crystal	space group	theory	result
CsRbK2Au2Sb2	Pm	r2SCAN	cell volume 299.4 Å³; number of formula units Z 1
Li2AuGa	F-43m	MACE-MPA-0 (machine-learned potential)	cell volume 242.8 Å³; number of atoms in the cell 16
tetragonal Nb$_3$Sn$_2$	P4/mbm, no. 127	r2SCAN	cell volume 198.2 Å³; number of formula units Z 2
monoclinic PbSi$_5$O$_{12}$	C2/m, no. 12	r2SCAN	cell volume 315.4 Å³; number of formula units Z 2
YAl3O6	R3	AM05	cell volume (hexagonal axes) 289.7 Å³; number of formula units Z 3; volume per atom 9.658 Å³
NaBaP	P63/mmc	HSEsol	cell volume 165.5 Å³; number of formula units Z 2; volume per atom 27.59 Å³
cubic Laves phase ScCo$_2$	-	LAK	cell volume 351.8 Å³; number of atoms in the cell 24; volume per atom 14.66 Å³
trigonal AgHg$_2$Cu$_3$	P$\bar{3}$m1, no. 164	r²SCAN+SOC	cell volume 92.43 Å³; number of formula units Z 1; volume per atom 15.40 Å³
rhombohedral V$_4$Cr	R$\bar{3}$m, no. 166	HSE06	cell volume (hexagonal axes, Z = 3) 188.9 Å³
hexagonal SiSn	P$\bar{6}$m2, no. 187	PBEsol	cell volume 107.1 Å³; number of formula units Z 2
cubic SiN$_2$	Pa$\bar{3}$, no. 205	PBEsol	cell volume (Z = 4) 87.69 Å³; volume per atom 7.307 Å³
tetragonal HfGeZr$_2$O$_8$	P$\bar{4}$2m, no. 111	SevenNet-0 (machine-learned potential)	cell volume 133.3 Å³; number of atoms in the cell 12
trigonal Ti$_3$Br$_2$Cl$_4$	P3m1, no. 156	BEEF-vdW	cell volume (9 atoms) 200.2 Å³
orthorhombic Mg$_9$Ag$_{11}$In$_4$	Cmmm, no. 65	r2SCAN	cell volume (Z = 2) 914.9 Å³
orthorhombic silicon diselenide	Ibam, no. 72	BEEF-vdW	cell volume (Z = 4) 397.0 Å³
monoclinic MgHf$_2$N$_3$	C2/m, no. 12	r2SCAN	cell volume 270.0 Å³; number of formula units Z 4
monoclinic Al$_3$Ga$_3$As$_4$P$_2$	Cm, no. 8	PET-OMAD-S+D3(BJ) (machine-learned potential)	cell volume 511.3 Å³; number of atoms in the cell 24
tetragonal Hf$_2$Ni$_2$Sb	P4/mbm, no. 127	r2SCAN	cell volume 167.5 Å³; number of formula units Z 2
orthorhombic Ga$_2$Te$_5$ (digallium pentatelluride)	Cmc2$_1$, no. 36	r²SCAN+rVV10	cell volume (28 atoms) 906.1 Å³; volume per atom 32.36 Å³
rhombohedral KLi$_3$Nb$_4$O$_{12}$	R3, no. 146	PBEsol	cell volume (hexagonal axes) 682.7 Å³; number of formula units Z 3; volume per atom 11.38 Å³
monoclinic EuSnF$_7$	P2$_1$, no. 4	r2SCAN	cell volume (Z = 2) 279.9 Å³
BaCuGe3	I4mm	r²SCAN+SOC	cell volume (Z = 2) 211.9 Å³; volume per atom 21.19 Å³
hexagonal LaZnSi	P$\bar{6}$m2, no. 187	LDA	cell volume (3 atoms) 63.58 Å³; volume per atom 21.19 Å³
hexagonal ordered GaTe$_{0.75}$Se$_{0.25}$	P$\bar{6}$m2, no. 187	PET-MAD-S 1.6+D3(BJ) (machine-learned potential)	cell volume 459.9 Å³; number of atoms in the cell 16
monoclinic Zr$_4$Fe$_4$AlGa	C2/m, no. 12	HISS	cell volume (20 atoms) 316.1 Å³
orthorhombic In$_5$N$_2$As$_3$	Imm2, no. 44	PET-OMat-S (machine-learned potential)	cell volume 464.4 Å³; number of atoms in the cell 20; volume per atom 23.22 Å³
Y2Co4Si3P	P4mm	PET-OMat-S (machine-learned potential)	cell volume (Z = 1) 144.0 Å³; volume per atom 14.40 Å³
Mg5PdIn	P4/mmm	revTPSS	cell volume (Z = 1) 147.4 Å³; volume per atom 21.06 Å³
body-centered cubic gold	-	revPBE	cell volume 37.34 Å³; number of atoms in the cell 2
Ca2Au5Zn5	Pmmm	r2SCAN	cell volume (12 atoms) 224.0 Å³
β-germanium monotelluride	-	rev-vdW-DF2	cell volume (8 atoms) 215.9 Å³; volume per atom 26.99 Å³
orthorhombic Pb$_2$SnO$_6$	Pnnm, no. 58	HSE06	cell volume 238.0 Å³; number of atoms in the cell 18